First-principles data

Compound, Space group, System, Theory, Result, observed
NH4PBr4, "P-1, no. 2", -, r2SCAN+D4, crystal density 2.71 g/cc, -
TlSiBO4, "R-3, no. 148", -, PBE, crystal density 4.55 g/cc; decomposition energy ΔEd (compound minus competing phases) 22 meV atom⁻¹; cohesive energy per atom 5.84 eV per atom, -
Ba2SnTe4, "I-42m, no. 121", -, r2SCAN, crystal density 5.17 g/cc; decomposition energy ΔEd (compound minus competing phases) 67 meV atom⁻¹; cohesive energy per atom 3.59 eV per atom, -
zirconium nitride iodide (ZrNI), "R-3m, no. 166", -, r2SCAN+rVV10, crystal density 6.10 g/cc; decomposition energy ΔEd (compound minus competing phases) 14 meV atom⁻¹; cohesive energy per atom 5.73 eV per atom, "ZrNI (FeOCl type, Pmmn): density = 5.31 g/cm³ (X-ray density, X-ray powder diffraction)"
lanthanum aluminum germanide (LaAlGe), "P42mc, no. 105", -, r2SCAN, crystal density 5.61 g/cc; decomposition energy ΔEd (compound minus competing phases) 9 meV atom⁻¹; cohesive energy per atom 4.59 eV per atom; electronic DOS g(EF) 0.16 per eV per atom, -
Sn5S7Se3, "P3m1, no. 156", "10% unlike-species pairs, P3m1 ordering", PBE+D3(BJ), crystal density 5.010 g/cc; mean nearest-neighbour (NN) spacing 2.621 Å; unit-cell parameter a 3.715 Å; unit-cell parameter c 29.25 Å, -
NbNiSn, "F-43m, no. 216", -, r2SCAN, crystal density 8.42 g/cc; cohesive energy per atom 4.97 eV per atom; electronic DOS g(EF) 1.12 per eV per atom, -
K2Al2Sb2O7, "P-3m1, no. 164", -, r2SCAN+rVV10, crystal density 3.71 g/cc; decomposition energy ΔEd (compound minus competing phases) -28 meV atom⁻¹; cohesive energy per atom 5.05 eV per atom, -
β-TeI, C2/m, -, optB86b-vdW, crystal density 5.53 g/cc; decomposition energy ΔEd (compound minus competing phases) -5 meV atom⁻¹, "density = 5.56 g/cm³ (β, single crystal, X-ray density, X-ray diffraction)"
Lu3SnB, "Pm-3m, no. 221", -, r2SCAN, crystal density 9.49 g/cc; decomposition energy ΔEd (compound minus competing phases) 32 meV atom⁻¹; cohesive energy per atom 5.08 eV per atom; electronic DOS g(EF) 0.25 per eV per atom, -
YCuTe2, "P63mc, no. 186", -, r2SCAN, crystal density 5.98 g/cc; decomposition energy ΔEd (compound minus competing phases) 35 meV atom⁻¹; cohesive energy per atom 4.19 eV per atom, -
Li4Fe3CrO8, "C2/m, no. 12", -, r2SCAN+U, crystal density 4.32 g/cc; decomposition energy ΔEd (compound minus competing phases) 18 meV atom⁻¹, -
Li2CoCrO4, "Imma, no. 74", -, r2SCAN+U, crystal density 4.71 g/cc; decomposition energy ΔEd (compound minus competing phases) 12 meV atom⁻¹, -
Ag5Fe3Al2Se10, "Pm, no. 6", -, r2SCAN, crystal density 5.30 g/cc; decomposition energy ΔEd (compound minus competing phases) 20 meV atom⁻¹; cohesive energy per atom 3.51 eV per atom, -
BeB2, Cmcm, -, r2SCAN, crystal density 2.21 g/cc; decomposition energy ΔEd (compound minus competing phases) -41 meV atom⁻¹; cohesive energy per atom 5.50 eV per atom; electronic DOS g(EF) 0.08 per eV per atom, BeB2 (phase not stated): density = 2.42 g/cm³ (theoretical density)
Pd4Se, "P-421c, no. 114", -, r2SCAN, crystal density 10.60 g/cc; decomposition energy ΔEd (compound minus competing phases) -8 meV atom⁻¹; cohesive energy per atom 3.96 eV per atom; electronic DOS g(EF) 0.45 per eV per atom, density = 10.74 g/cm³ (pycnometry)